Computed values

DFT-r2SCAN predicts that Sc2Pd4Sn3 [P-3m1] has a nearest neighbours (Pd–Sn) of 2.69 Å and a nearest neighbours (Sc–Pd) of 2.75 Å. r2SCAN+rVV10 gives Ga2AtBr [C2/m] a nearest neighbours (Ga–Ga) of 2.43 Å, a nearest neighbours (Ga–Br) of 2.56 Å and a nearest neighbours (Ga–At) of 2.85 Å. r2SCAN+rVV10 predicts that C15H20ClNO3 [P-1] has a nearest neighbours (C–H) of 1.08 Å, a nearest neighbours (C–O) of 1.23 Å, a nearest neighbours (C–N) of 1.36 Å, a nearest neighbours (C–C) of 1.39 Å and a nearest neighbours (C–Cl) of 1.81 Å. DFT-r2SCAN gives NbPd9Bi2 [P4/mmm] a nearest neighbours (Nb–Pd) of 2.74 Å, a nearest neighbours (Pd–Pd) of 2.74 Å and a nearest neighbours (Pd–Bi) of 2.84 Å. DFT-r2SCAN predicts that Ba3Sr8Ca [P-31m] has a nearest neighbours (Sr–Ca) of 4.24 Å, a nearest neighbours (Sr–Sr) of 4.26 Å and a nearest neighbours (Ba–Ba) of 4.34 Å. DFT-r2SCAN predicts that Ta4CN3 [Pm-3m] has a nearest neighbours (Ta–C) of 2.21 Å and a nearest neighbours (Ta–N) of 2.21 Å. DFT-r2SCAN gives AgBSe2 [P21] a nearest neighbours (B–Se) of 1.94 Å and a nearest neighbours (Ag–Se) of 2.58 Å. DFT-r2SCAN predicts that SrPtZn [P63/mmc] has a nearest neighbours (Pt–Zn) of 2.52 Å and a nearest neighbours (Sr–Pt) of 3.30 Å. r2SCAN+rVV10 predicts that α-Bi4(P2Se6)3 has a nearest neighbours (P–Se) of 2.18 Å and a nearest neighbours (Bi–Se) of 2.79 Å. DFT-r2SCAN predicts that YGa2Al [P4/mmm] has a nearest neighbours (Ga–Al) of 2.99 Å and a nearest neighbours (Y–Ga) of 2.99 Å. r2SCAN+rVV10 gives Ba2GeBi2 [P21/c] a nearest neighbours (Ge–Ge) of 2.45 Å, a nearest neighbours (Ge–Bi) of 2.70 Å, a nearest neighbours (Ba–Ge) of 3.50 Å and a nearest neighbours (Ba–Bi) of 3.53 Å. DFT-r2SCAN gives Rb2AuF6 [C2/m] a nearest neighbours (Au–F) of 1.94 Å and a nearest neighbours (Rb–F) of 2.87 Å. DFT-r2SCAN gives Ca2Hf7O16 [R-3] a nearest neighbours (Hf–O) of 2.02 Å and a nearest neighbours (Ca–O) of 2.45 Å. r2SCAN+rVV10 predicts that Rb3LaSb2Te6 [C2/m] has a nearest neighbours (Sb–Te) of 3.10 Å, a nearest neighbours (La–Te) of 3.23 Å and a nearest neighbours (Rb–Te) of 3.58 Å. DFT-r2SCAN predicts that BaSr6Ir [C2/c] has a nearest neighbours (Sr–Ir) of 2.92 Å and a nearest neighbours (Ba–Sr) of 4.39 Å. r2SCAN+rVV10 gives KInSe [Cmcm] a nearest neighbours (In–Se) of 2.74 Å and a nearest neighbours (K–Se) of 3.31 Å. DFT-r2SCAN predicts that LiTl2InF6 [Fm-3m] has a nearest neighbours (In–F) of 2.09 Å, a nearest neighbours (Li–F) of 2.11 Å and a nearest neighbours (Tl–F) of 2.97 Å. DFT-r2SCAN predicts that Hf4InC2As [P-6m2] has a nearest neighbours (Hf–C) of 2.29 Å, a nearest neighbours (Hf–As) of 2.72 Å and a nearest neighbours (Hf–In) of 3.13 Å. DFT-r2SCAN predicts that YbZnGaAl2 [I4mm] has a nearest neighbours (Zn–Ga) of 2.41 Å, a nearest neighbours (Zn–Al) of 2.55 Å and a nearest neighbours (Yb–Ga) of 3.12 Å. DFT-r2SCAN predicts that SrPd2Sn [Pnma] has a nearest neighbours (Pd–Sn) of 2.69 Å and a nearest neighbours (Sr–Pd) of 3.10 Å. r2SCAN+rVV10 predicts that PdN2O2 [R-3m] has a nearest neighbours (N–N) of 1.09 Å and a nearest neighbours (Pd–O) of 2.01 Å. DFT-r2SCAN predicts that Na2NpTeO7 [Ama2] has a nearest neighbours (Np–O) of 1.82 Å, a nearest neighbours (Te–O) of 1.89 Å and a nearest neighbours (Na–O) of 2.33 Å. DFT-r2SCAN predicts that CrAu6Zn [P4/mmm] has a nearest neighbours (Au–Au) of 2.87 Å, a nearest neighbours (Au–Zn) of 2.87 Å and a nearest neighbours (Cr–Au) of 2.87 Å. DFT-r2SCAN predicts that Ti2Ta2Nb5 [P-1] has a nearest neighbours (Nb–Nb) of 2.77 Å, a nearest neighbours (Ti–Nb) of 2.80 Å and a nearest neighbours (Ta–Nb) of 2.82 Å. r2SCAN+rVV10 gives C5H11NNiO7S [P21] a nearest neighbours (H–O) of 0.97 Å, a nearest neighbours (N–H) of 1.02 Å, a nearest neighbours (H–C) of 1.09 Å, a nearest neighbours (C–O) of 1.25 Å, a nearest neighbours (C–S) of 1.81 Å and a nearest neighbours (Ni–O) of 2.02 Å. DFT-r2SCAN predicts that Cs2LiAu3F12 [R-3] has a nearest neighbours (Au–F) of 1.93 Å, a nearest neighbours (Li–F) of 2.06 Å and a nearest neighbours (Cs–F) of 2.98 Å. r2SCAN+U+rVV10 predicts that CuNiF2 [R-3m] has a nearest neighbours (Ni–F) of 1.98 Å and a nearest neighbours (Cu–F) of 2.83 Å. r2SCAN+U+rVV10 gives MoCl3 [P-31c] a nearest neighbours (Mo–Cl) of 2.47 Å. r2SCAN+rVV10 gives TaTe2 [R-3m] a nearest neighbours (Ta–Te) of 2.79 Å. r2SCAN+rVV10 predicts that Cs2Mg3GeAs4 [C222] has a nearest neighbours (Ge–As) of 2.51 Å, a nearest neighbours (Mg–As) of 2.63 Å and a nearest neighbours (Cs–As) of 3.74 Å. DFT-r2SCAN gives AlB2-type GdB2 a nearest neighbours (B–B) of 1.90 Å and a nearest neighbours (Gd–B) of 2.75 Å. DFT-r2SCAN predicts that TlHgO(PO4) [C2/c] has a nearest neighbours (P–O) of 1.54 Å, a nearest neighbours (Hg–O) of 2.06 Å and a nearest neighbours (Tl–O) of 2.09 Å.